Simulation summary

| formula | symmetry | theory | result |
|---|---|---|---|
| GaNaCs2Br6 | Fm-3m, cubic | DFT (r2SCAN) | unit cell volume (40 atoms) 1316 Å³; volume per atom 32.91 Å³ |
| SrBaF2 | R-3m, rhombohedral | DFT-PBEsol | cell volume V (hexagonal axes, 12 atoms) 329.4 Å³ |
| CdKP | P-6m2, hexagonal | PBEsol+D3(BJ) | conventional cell volume 77.61 Å³; number of atoms in the cell 3; volume per atom 25.87 Å³ |
| Ru8Nb4TaTi3 | P4mm, tetragonal | PET-OMat-S (machine-learned potential) | unit cell volume 248.5 Å³; number of atoms in the cell 16 |
| C6H3N2SBr | P-1, triclinic | r2SCAN+rVV10 | unit cell volume 327.3 Å³; number of formula units Z 2 |
| SnPbTi2Zr2 | I4mm, tetragonal | DFT-PBEsol | unit cell volume (Z = 2) 248.0 Å³ |
| ZnAl2S4 | Fd-3m | DFT (r2SCAN) | unit cell volume 1005 Å³; number of atoms in the cell 56; volume per atom 17.95 Å³ |
| Ir3PtCo2 | P3m1 | DFT-PBEsol | unit cell volume 79.59 Å³; number of formula units Z 1 |
| BiSnHf2Sb2 | Cm, monoclinic | DFT-PBEsol | unit cell volume (24 atoms) 572.7 Å³ |
| TiFeCsSe3 | P21/m, monoclinic | r2SCAN+rVV10 | unit cell volume 311.2 Å³; number of atoms in the cell 12 |
| Mo2NbSe2Te4 | P3m1, trigonal | rVV10 | unit cell volume 232.9 Å³; number of formula units Z 1 |
| Sn2CaSrN4 | R-3m, rhombohedral | r2SCAN+rVV10 | unit cell volume (hexagonal axes) 326.9 Å³; number of atoms in the cell 24 |
| In6Cu3Co | P3m1, trigonal | DFT (r2SCAN) | cell volume (10 atoms) 185.5 Å³ |
| rutile TiO2 | P42/mnm, tetragonal | DFT-PBE | unit cell volume (6 atoms) 64.07 Å³; volume per atom 10.68 Å³ |
| Sc3Na2RbSe6 | Cm, monoclinic | rMS-RPBEl | cell volume 629.1 Å³; number of atoms in the cell 24 |
| CoVSi | F-43m, cubic | DFT (r2SCAN) | cell volume (Z = 4) 155.8 Å³ |